{"compound": "CaCd₂Zn₂Te₅", "space_group": "R3m", "method": "hybrid DFT (HSE06)", "volume of the unit cell (hexagonal axes) [Å³]": 1029, "number of atoms in the cell": 30}
{"compound": "ordered LaPd₂Ga₀.₅Al₁.₅", "space_group": "P4̄m2", "method": "DFT (r2SCAN)", "volume of the unit cell (10 atoms) [Å³]": 197.0, "volume per atom [Å³]": 19.70}
{"compound": "MgZrAuIn", "space_group": "F4̄3m", "method": "SOGGA", "volume of the unit cell [Å³]": 313.7, "number of formula units Z": 4}
{"compound": "TaCoGe", "space_group": "F4̄3m", "method": "DFT (PBEsol)", "volume of the unit cell [Å³]": 179.7, "number of formula units Z": 4}
{"compound": "AsNO", "space_group": "P-4", "method": "PET-OMat-S (machine-learned potential)", "volume of the unit cell [Å³]": 189.5, "number of formula units Z": 4}
{"compound": "HfSn", "space_group": "P213", "method": "WC", "volume of the unit cell (8 atoms) [Å³]": 177.4}
{"compound": "TiSiN", "space_group": "I4̄m2", "method": "DFT (PBEsol)", "volume of the unit cell (12 atoms) [Å³]": 132.6}
{"compound": "SrMoIr", "space_group": "P4/nmm", "method": "DFT (r2SCAN)", "volume of the unit cell [Å³]": 145.2, "number of atoms in the cell": 6, "volume per atom [Å³]": 24.20}
{"compound": "Pb₃CdSSe₃", "space_group": "Imm2", "method": "r²SCAN+rVV10", "volume of the unit cell [Å³]": 430.0, "number of formula units Z": 2}
{"compound": "CoPdNi₂", "space_group": "R3̄m", "method": "DFT (r2SCAN)", "volume of the unit cell (hexagonal axes) [Å³]": 142.1, "number of atoms in the cell": 12}
{"compound": "Rb₃ClBr₂", "space_group": "P3̄m1", "method": "vdW-DF3-opt2", "volume of the unit cell (6 atoms) [Å³]": 230.3}
{"compound": "Ta2O3Cl3", "space_group": "Amm2", "method": "HSEsol", "volume of the unit cell [Å³]": 1545, "number of atoms in the cell": 64, "volume per atom [Å³]": 24.14}